Calculated properties

[r²SCAN] 4H-germanium, +1.2% (11-20) biaxial strain: (11-20) out-of-plane strain = -0.443 %